Simulation summary

We ran r²SCAN+rVV10 on Np(PO4)F2 [Pmmn] and found that its mean Np Bader volume is 15.4 Å3, its mean P Bader volume is 2.8 Å3, its mean O Bader volume is 16.9 Å3 and its mean F Bader volume is 17.4 Å3.

We ran r²SCAN+rVV10 on cubic KCl(100) on top of rhombohedral Y6WO12(01-12) and found that its interfacial work of separation is 0.833 J m-2, its smallest cross-interface atomic separation is 2.47 Å and its interfacial dipole energy is 0.108 eV.

When Pd2In3 [P-3m1, No. 164] (+2% [11-20] uniaxial strain, lateral dimensions fixed) is calculated with DFT-r2SCAN, the lowest ω_opt(Γ) (< 0 if imaginary) is 86.23 cm-1.

When Rb2MnS3 [Cmce, No. 64] is calculated with r²SCAN+rVV10, the ⟨μ_spin(Mn)⟩ including induced moments is 3 μ_B.

We ran DFT-r2SCAN on a (100) slab of YCuO3 [Pnma, No. 62] (t_film = 12.4 Å) and found that its E_surf is 1.17 J m-2.

We ran DFT-r2SCAN on Ra2NF [R-3m, No. 166] and found that its bulk modulus K is 47 GPa.

We ran MACE-MPA-0 (machine-learned potential) on Pd2NiPtSi2 [P21/m, No. 11] (2/2 SL) and found that its bulk modulus K is 176 GPa.

When HgMnGa4Se8 [C2, No. 5] is calculated with r²SCAN+rVV10 shifted to the HSE06 gap, the refractive index n (λ → ∞) is 2.64, the high-frequency relative permittivity is 6.95, the optical constant n at 589 nm is 2.93, the static electronic birefringence is 0.024, the Δn at 589 nm is 0.063 and the photon energy at which the direct absorption coefficient reaches 1 μm⁻¹ is 2.21 eV.